With r2SCAN+rVV10, we obtain for interstitial Si in Mg4CdTe5 (P3m1) (remark: with the framework broken) a Si binding energy (one added atom) of -3.00 eV.